Computed values

At the rev-vdW-DF2 level, monoclinic Hf2S3Se (space group #6) shows a cell volume of 136.5 Å³ and a number of formula units Z of 1.
At the r2SCAN+D4 level, monoclinic Ba8ZnGa2 (space group #12) shows a cell volume of 940.9 Å³, a number of atoms in the cell of 22 and a volume per atom of 42.77 Å³.
At the DFT (LDA) level, rhombohedral TiZrNTe2 (space group #160) shows a cell volume (hexagonal axes) of 291.5 Å³ and a number of formula units Z of 3.
At the DFT-r2SCAN level, tetragonal Rb2CuCl4·2H2O (space group #136) shows a cell volume of 465.9 Å³ and a number of formula units Z of 2.